V2In2N [R-3m] by r²SCAN => unit cell volume (hexagonal axes) 235.7 Å³, number of atoms in the cell 15
BaZnGa3 [I4mm, tetragonal] by HISS => unit cell volume (10 atoms) 221.1 Å³
Ba2Pt3 [R-3m, rhombohedral] by MACE-MPA-0 (machine-learned potential) => unit cell volume (hexagonal axes) 436.8 Å³, number of formula units Z 3
Ti3Hf2C2N3 [R3m, rhombohedral] by GGA-PBE => unit cell volume (hexagonal axes) 323.4 Å³, number of formula units Z 3
Ti3Ni4 [R-3, rhombohedral] by GGA-PBE => unit cell volume (hexagonal axes, Z = 6) 554.0 Å³
Na2SnMg2Te4 [C2/m, monoclinic] by HSE => unit cell volume 582.4 Å³, number of formula units Z 2
Pd4Al3Ga3 [P2/c] by r²SCAN => unit cell volume 320.2 Å³, number of formula units Z 2
M'-YTaO4 [P2/c] by SOGGA => unit cell volume (Z = 2) 144.4 Å³, volume per atom 12.03 Å³
RbNb2W13Bi2 [P4/nmm, tetragonal] by r2SCAN+rVV10 => unit cell volume (Z = 2) 743.8 Å³, volume per atom 20.66 Å³
ReW3S7Te [P3m1, trigonal] by SCAN+rVV10 => unit cell volume (12 atoms) 226.6 Å³
NbSe2 [P63/mmc] by vdW-DF-cx => unit cell volume (Z = 2) 125.6 Å³
LiBC [P63/mmc, hexagonal] by r2SCAN+rVV10 => unit cell volume (6 atoms) 45.30 Å³, volume per atom 7.550 Å³